Q: What does PET-MAD-S 1.6 (machine-learned potential) give for MgZnTe2 (P-4m2)?
A: The unit cell volume is 124.0 Å³ and the number of formula units Z is 1.

Q: What does MACE-MPA-0 (machine-learned potential) give for PtFe2 (C2/m)?
A: The unit cell volume is 162.4 Å³ and the number of atoms in the cell is 12.

Q: What does r2SCANh give for Hg2Cd2TeSe3 (C2)?
A: The unit cell volume is 486.6 Å³ and the number of formula units Z is 2.

Q: What does r2SCAN give for Cs2CaSi4 (Cmcm)?
A: The unit cell volume (28 atoms) is 1064 Å³.

Task: estimate the r2SCAN result for CsBaIrH6 (F-43m).
Answer: unit cell volume (Z = 4) 587.9 Å³

Task: estimate the r2SCAN result for delafossite LaCuO2 (R-3m).
Answer: unit cell volume (hexagonal axes, Z = 3) 217.1 Å³

Task: estimate the rSCAN result for zeta′-Ag2Ga.
Answer: unit cell volume 150.3 Å³ and number of formula units Z 3

Task: estimate the r2SCAN result for YCu4Al2 (I4/mmm).
Answer: unit cell volume 206.2 Å³ and number of atoms in the cell 14

Q: What does r2SCAN+U+rVV10 give for LiMnIn2Br5 (Cmc21)?
A: The unit cell volume is 1032 Å³ and the number of atoms in the cell is 36.

Q: What does r2SCAN give for ordered Ge0.125Si0.875 (P-43m)?
A: The unit cell volume is 163.5 Å³, the number of atoms in the cell is 8 and the volume per atom is 20.44 Å³.

Q: What does r2SCAN give for CrZr15O6N18 (R3)?
A: The unit cell volume (hexagonal axes, Z = 3) is 1549 Å³.

Task: estimate the r2SCAN+rVV10 result for Cs2ThUS6 (Fm-3m).
Answer: unit cell volume 1192 Å³, number of formula units Z 4 and volume per atom 29.79 Å³

Task: estimate the r2SCAN result for BaTeF (Cmce).
Answer: unit cell volume 696.0 Å³ and number of atoms in the cell 24

Q: What does SevenNet-0 (machine-learned potential) give for Ca5Au4Mg (P4/mmm)?
A: The unit cell volume (10 atoms) is 256.8 Å³.

Q: What does rev-vdW-DF2 give for VMoSeTe3 (P-3m1)?
A: The unit cell volume (Z = 2) is 287.2 Å³.

Task: estimate the PBEsol result for Mg2Pt (I4/mcm).
Answer: unit cell volume 224.0 Å³ and number of formula units Z 4